compound	space group	theory	relative increase in electrical resistivity with temperature at 300 K [% per K]	specific electrical resistance at 77 K [μΩ·cm]	8 nm wire resistivity at 300 K along the best of three axes [μΩ·cm]	current-weighted electron mean free path at 300 K [nm]	Drude lifetime τD at T = 300 K [fs]	electronic thermal conductivity from the Wiedemann–Franz law at 300 K [W/(m·K)]
orthorhombic Cu₄LaCa	Immm	r²SCAN	0.35	5.4	31	5.7	9.4	28
tetragonal Sn₂AgLi₂	I4₁/amd	PBEsol + spin-orbit coupling	0.36	3.0	39	14	15	43
tetragonal Ni₂YGe₂	I4/mmm	r²SCAN	0.35	4.0	23	6.1	9.2	33
hexagonal Nb₃SnS₆	P6₃22	PBEsol + spin-orbit coupling	0.39	6.3	59	6.5	17	13